First-principles data

Hole transport in ZnInGaTeSe₃ (P1, #1) was studied in HSE06 + SOC, where its 900 K Seebeck coefficient when doped to 1e+18 carriers per cubic centimeter equals 658 uV/K, its 900 K Seebeck coefficient when doped to 1e+19 carriers per cubic centimeter equals 461 uV/K, its 900 K Seebeck coefficient when doped to 1e+20 carriers per cubic centimeter equals 274 uV/K and its 900 K Seebeck coefficient when doped to 1e+21 carriers per cubic centimeter equals 126 uV/K.